Simulation summary

ordered Hg$_{0.5}$Cd$_{0.5}$Te(100) in Pbam, #55 by r²SCAN+rVV10 => surface energy 0.20 J/m2
AgCuF5 in P-1 by r2SCAN meta-GGA => energy above hull 0.0 meV/atom, cohesive energy 3.12 eV/atom, density 4.79 g/cm³
Sc$_7$Mg$_2$Co$_2$ in Imm2, #44 by r2SCAN meta-GGA => electrons per atom (filled shells, Sc 3d) 1.9, band centre from the Fermi level (filled shells, Sc 3d) -1.25 eV, electrons per atom (filled shells, Co 3d) 7.9, band centre from the Fermi level (filled shells, Co 3d) -1.96 eV
Ba$_3$Fe$_3$TaSi$_2$O$_{14}$ in P321, #150 by r²SCAN+U => net magnetic moment 0.22 μB/atom
A15 V$_3$Ga(111), terminated by a half layer of Ga, with 3 V beneath by r2SCAN meta-GGA => moment within spheres of topmost atoms (V) 1.93 μB
BaLa$_2$PdO$_5$ in P4/mbm, #127 by r2SCAN meta-GGA => quadrupole coupling size (La) 42.6 MHz, highest NQR line (La) 8.94 MHz
Zn$_3$TeSe$_2$ in Cc, #9, Zn vacancy (V$_\text{Zn}$), Wyckoff position 4a (0.02, 0.24, 0.5) by r²SCAN+rVV10 with HSE06 band edges => transition level above valence band (+2/0) 0.06 eV, transition level below conduction band (+2/0) 2.21 eV, transition level above valence band (0/-2) 0.44 eV, transition level below conduction band (0/-2) 1.83 eV
ordered Mg$_{0.25}$Zn$_{0.25}$Hg$_{0.5}$Te in I$\bar{4}$2m, #121 by B3LYP => calculated smallest direct gap 1.178 eV
Pt2NiGa in P4/mmm by MACE-MPA-0 (machine-learned potential) => lowest optical phonon at the zone centre (negative if imaginary) 83.94 cm⁻¹
enargite-type Cu$_3$SbS$_4$, Nb at the Sb position (Nb$_\text{Sb}$), substitution level 1/4 by optB88-vdW => density of states within about 0.4 eV of the Fermi level 0.250 states/eV per atom
Ti$_5$Si$_2$As$_2$ in Cmce, #64 by r2SCAN meta-GGA => states at the Fermi level per eV per atom of its element (Ti 3d) 0.53, states at the Fermi level per eV per atom of its element (Si 3p) 0.046, states at the Fermi level per eV per atom of its element (As 4s) 0.002, states at the Fermi level per eV per atom of its element (As 4p) 0.046
NaMoSiO5 in C2/c by r²SCAN+U => other spins edge below the valence band top 1.82 eV, other spins edge above the conduction band bottom 0.74 eV